DFT results

With r2SCAN, we obtain for RbGe3As3 [Pnma] a cell volume V of 781.2 Å³ and a number of formula units Z of 4. Calculations on Al2 Co1 Cu1 [P4/mmm, #123] with PET-OMat-S (machine-learned potential) yield a volume of the conventional unit cell of 49.49 Å³, a number of formula units Z of 1 and a volume per atom of 12.37 Å³.